AgBaTeF in P4/nmm; PBEsol, harmonic; PBEsol wavenumber of the highest phonon mode 311 cm⁻¹; largest imaginary phonon frequency from PBEsol (shown as negative, 0 if none) 0 cm⁻¹; lowest zone-centre optic phonon wavenumber calculated with PBEsol (negative when imaginary) 35 cm⁻¹; PBEsol harmonic phonon heat capacity CV at 298 K 96.4 J/(mol K)